DFT (LDA) gives CuSn$_2$ (No. 225) a volume per atom of 21 Å³/atom.

DFT (r2SCAN) predicts that Ca2AgZn (P4/mmm) has an imaginary dielectric function ε$_2$ (interband only) at 3 eV of 6.3 and an imaginary dielectric function ε$_2$ (interband only) at 5 eV of 3.5.

PBEsol+DMFT predicts that Ti$_6$AgSn$_2$ (No. 189) has a maximum PM-phase persistent d-shell moment of 0.266 μB, a maximum instantaneous local moment of a d shell of 1.704 μB and an effective mass enhancement of 1.296.

DFT (r2SCAN) predicts that CuScOTe (P4/nmm) (at 300 K) has a median speed of heat-carrying phonons along the highest-κ direction of 2.2 km s⁻¹ and a median τ of heat-carrying phonons along the κ$_{max}$ direction of 0.81 ps.

r2SCAN + spin-orbit coupling gives CB electrons in ordered Mg$_{0.5}$Cd$_{0.5}$SiAs$_2$ (No. 82) a max. power factor/τ (Seebeck magnitude ≥ 100 μV/K, T = 300 K) of 3.9 ×10¹⁰ W/(m K² s) and a max. power factor/τ (Seebeck magnitude ≥ 100 μV/K, T = 600 K) of 43 ×10¹⁰ W/(m K² s).

r2SCAN + spin-orbit coupling predicts that p-type transport in cubic Laves phase PrPt$_2$ (remark: The undoped crystal's own electrons and holes change the coefficient by 10 μV/K or more up to 10²¹ per cm³ at 300 K, up to 10²¹ at 600 K and up to 10²¹ at 900 K, and the second set's often at heavier doping and lower temperature too. Those values hang on the overlap, and on giving electrons and holes the same relaxation time) has a Seebeck coefficient S at T = 600 K and doping concentration 1e+18 cm⁻³ of 33 μV/K, a Seebeck coefficient S at T = 600 K and doping concentration 1e+19 cm⁻³ of 33 μV/K, a Seebeck coefficient S at T = 600 K and doping concentration 1e+20 cm⁻³ of 33 μV/K and a Seebeck coefficient S at T = 600 K and doping concentration 1e+21 cm⁻³ of 31 μV/K.

r2SCAN+U predicts that BiMnVO$_5$ (No. 2) has a band gap pressure coefficient of -57.5 meV/GPa, a calculated band gap volume deformation potential of 2.92 eV, a calculated rate of change of the minimum vertical gap with the natural logarithm of volume of 2.86 eV, a d(log moment)/d(log volume) of 0.05 and an inverse volume compressibility of 50.7 GPa.

DFT (r2SCAN) gives Li3AuO3 (P42/mnm) an electron occupation of the 5d subshell per gold atom of 8.8, a gold 5d band centre (filled states only, valence band top at zero) of -3.79 eV, an electron occupation of the 2p subshell per oxygen atom of 5.2 and an oxygen 2p band centre (filled states only, valence band top at zero) of -2.25 eV.

r2SCAN+rVV10 predicts that Pm-3m PrMg(100) on Fm-3m Rh(100), fit 3 has an ideal work of separation of 4.15 J m⁻², a minimum interfacial distance of 2.86 angstrom and a contact potential V$_c$ of -2.52 eV.

PET-OMat-S (machine-learned potential) predicts that ordered Mg$_{0.5}$Zn$_{0.5}$SnAs$_2$ (No. 82) (biaxial ε$_∥$ = -1%, (100) plane) has a lowest optical-branch frequency at the BZ center (negative for an imaginary mode) of 55.98 cm-1.

DFT (r2SCAN) predicts that Cu$_8$Zn$_2$Al (No. 71) has an imaginary dielectric function ε$_2$ (interband only) at 0.5 eV of 94, an imaginary dielectric function ε$_2$ (interband only) at 0.75 eV of 41, an imaginary dielectric function ε$_2$ (interband only) at 1 eV of 18, an imaginary dielectric function ε$_2$ (interband only) at 1.25 eV of 8.9, an imaginary dielectric function ε$_2$ (interband only) at 1.5 eV of 5.9 and an imaginary dielectric function ε$_2$ (interband only) at 2 eV of 4.1.

DFT (r2SCAN) predicts that YScB$_{12}$ (No. 123) has a B–B nearest-neighbor distance of 1.61 angstrom, a minimum Sc–B interatomic distance of 2.99 angstrom and a minimum Y–B interatomic distance of 3.00 angstrom.

r2SCAN+rVV10 gives the Fm-3m ThN(100)/Fm-3m HfB$_{12}$(100) interface an ideal work of separation of 4.14 J m⁻², a minimum interfacial distance of 1.55 angstrom and a contact potential V$_c$ of -2.33 eV.

DFT (r2SCAN) gives NiPdAs (No. 62) a real relative permittivity (n² − k²) at 633 nm of -5.5 and an Im(ε) at 633 nm of 23.

r2SCAN+rVV10 gives Fm-3m PbS(100) on Fm-3m GeTe(100) an ideal work of separation of 0.585 J m⁻² and a minimum interfacial distance of 2.71 angstrom.

r2SCAN with HSE06 band edges predicts that Mg on Y's site in Y4Al2O9 (P21/c) (site 4e at 0.41 0.63 0.06) (remark: further charges may be stable) has an acceptor ionization energy (0/1−) of 1.56 eV and a transition level ε(0/1−) measured down from the CBM of 4.56 eV.